Simulation summary

crystal  symmetry  theory  result
TiZrHfN3  #156  DFT-r2SCAN  cell volume V 66.51 Å³; number of atoms in the cell 6
Ti3NiPd2Ge3  Amm2  r2SCAN+SOC  cell volume V 268.6 Å³; number of formula units Z 2
MnCa2Te3  #164  DFT-r2SCAN  cell volume V (6 atoms) 179.3 Å³; volume per atom 29.89 Å³
zinc telluride (ZnTe)  #136  r2SCAN+rVV10  cell volume V (8 atoms) 236.6 Å³; volume per atom 29.58 Å³
ordered Sn0.5Ge0.5S0.25Se0.75  #160  DFT-r2SCAN  cell volume V (hexagonal axes) 608.2 Å³; number of atoms in the cell 24; volume per atom 25.34 Å³
BaLi2I4  #66  DFT-r2SCAN  cell volume V (28 atoms) 1065 Å³
PbGaAlBr6  #146  rev-vdW-DF2  cell volume V (hexagonal axes) 901.8 Å³; number of formula units Z 3
pyrochroite manganese hydroxide  -  r2SCAN+rVV10  cell volume V (Z = 1) 43.25 Å³
Hf2SnSb3  P-4m2  BEEF-vdW  cell volume V 145.8 Å³; number of formula units Z 1; volume per atom 24.30 Å³
Cu2MgSiS2Se2  #42  PBEsol+D3(BJ)  cell volume V (32 atoms) 618.0 Å³
Bi4PbSnCd2  #82  HISS  cell volume V 610.0 Å³; number of formula units Z 2; volume per atom 38.13 Å³
KNaCu5P3  R3m  r2SCAN+rVV10  cell volume V (hexagonal axes) 509.4 Å³; number of formula units Z 3
ordered Ba0.5Ca0.5TiO3  #25  DFT-PBE  cell volume V 129.7 Å³; number of atoms in the cell 10
CoMo  #51  mBEEF  cell volume V 49.65 Å³; number of formula units Z 2; volume per atom 12.41 Å³
Tl2SrP2  #12  DFT-PBEsol  cell volume V (Z = 2) 270.3 Å³
W3VC4  Amm2  DFT-PBEsol  cell volume V (Z = 2) 159.9 Å³; volume per atom 9.995 Å³